DFT results

We ran phonons at Γ and the response to a field (r²SCAN) on Zn2Ge3O8 (P4332) and found that its static dielectric constant εs (AMSET input) is 9.6 and its effective polar optical phonon energy is 74 meV.